PBE predicts that KBiP2S6 [P21] has a volume of the conventional unit cell (20 atoms) of 523.4 Å³ and a volume per atom of 26.17 Å³.
r²SCAN gives SrLa2Se2F4 [I4/mmm] a volume of the unit cell of 344.9 Å³ and a number of formula units Z of 2.
PBEsol predicts that rhombohedral CuBS2 [No. 160] has a cell volume V (hexagonal axes) of 171.4 Å³ and a number of formula units Z of 3.
PBEsol gives Zr2VMoGa2 [P-4m2] a volume of the unit cell (Z = 1) of 102.0 Å³ and a volume per atom of 17.00 Å³.
r²SCAN gives hexagonal HfNiSi [No. 189] a volume of the conventional unit cell (9 atoms) of 130.1 Å³.
r²SCAN gives Al4As2S3 [Pca21] a cell volume V of 1634 Å³ and a number of formula units Z of 8.
r²SCAN gives γ-copper monobromide a unit cell volume of 180.9 Å³ and a number of formula units Z of 4.
r²SCAN predicts that trigonal InGa2Al3As6 [No. 156] has a unit-cell volume of 284.7 Å³ and a number of formula units Z of 1.
PET-OMat-S (machine-learned potential) gives alpha-MnS [Fm-3m] (remark: not the ground state) a cell volume V (8 atoms) of 122.9 Å³ and a volume per atom of 15.37 Å³.
vdW-DF3-opt2 gives rhombohedral Ni2CuIn4 [No. 166] a cell volume (hexagonal axes, Z = 3) of 393.2 Å³.
r²SCAN gives TlPr2MnTe5 [P-1] a unit cell volume of 1189 Å³ and a number of formula units Z of 4.
PBE+D3 predicts that trigonal Zn2SSe [No. 156] has a unit cell volume of 84.91 Å³, a number of formula units Z of 1 and a volume per atom of 21.23 Å³.
r²SCAN gives tetragonal Mo2Ru5AlB2 [No. 127] a unit cell volume (Z = 2) of 246.8 Å³.
PBE predicts that cubic perovskite barium lithium hydride has a cell volume V of 63.95 Å³ and a number of formula units Z of 1.
PBEsol gives CaTlSbBr3Cl3 [P1] a conventional cell volume (9 atoms) of 302.5 Å³.
PET-OMAD-S (machine-learned potential) gives HgZnS2 [P3m1] a conventional cell volume (8 atoms) of 176.9 Å³.
PET-OMat-S (machine-learned potential) gives monoclinic TiTa4VC4 [No. 12] a volume of the unit cell of 245.4 Å³ and a number of formula units Z of 2.
PW91 predicts that Ag [Fm-3m] has a unit cell volume of 71.32 Å³ and a number of atoms in the cell of 4.
SevenNet-0 (machine-learned potential) gives monoclinic KV2Br2Cl4 [No. 5] a volume of the conventional unit cell (Z = 2) of 524.2 Å³ and a volume per atom of 29.12 Å³.
HSE06 predicts that Sr2Bi2O2S3 [C2/m] has a cell volume (Z = 2) of 411.5 Å³ and a volume per atom of 22.86 Å³.
r²SCAN predicts that monoclinic Ca3Fe2Cu2As4 [No. 6] has a cell volume (22 atoms) of 432.7 Å³ and a volume per atom of 19.67 Å³.
r²SCAN gives tetragonal TaIrGa5 [No. 123] a volume of the unit cell of 114.2 Å³ and a number of atoms in the cell of 7.
PBE predicts that Y2Sc3N5 [C2/m] has a unit cell volume of 257.2 Å³, a number of atoms in the cell of 20 and a volume per atom of 12.86 Å³.
PBEsol predicts that V5GaGe2 [I4/mcm] has a unit cell volume (Z = 4) of 429.0 Å³.
r²SCAN predicts that Na2O2 [P-62m] has a conventional cell volume of 144.5 Å³ and a number of formula units Z of 3.
PBEsol gives tetragonal AuAlTeSe [No. 129] a volume of the unit cell (8 atoms) of 179.6 Å³.
PBEsol predicts that zinc-blende GeC [F-43m] has a unit cell volume of 95.14 Å³ and a number of formula units Z of 4.
MACE-MPA-0 (machine-learned potential) predicts that trigonal Co2Al3 [No. 164] has a unit cell volume of 68.47 Å³ and a number of atoms in the cell of 5.
r²SCAN predicts that trigonal Li2TcF6 [No. 162] has a cell volume V (9 atoms) of 93.69 Å³.
r²SCAN gives cubic LiCa3O [No. 221] a unit cell volume of 121.1 Å³, a number of formula units Z of 1 and a volume per atom of 24.22 Å³.
r²SCAN predicts that hexagonal Mg2Cu3Zn [No. 194] has a cell volume of 172.7 Å³ and a number of atoms in the cell of 12.
PBE predicts that cubic hafnium(IV) silicate [No. 216] has a cell volume V of 559.7 Å³ and a number of formula units Z of 4.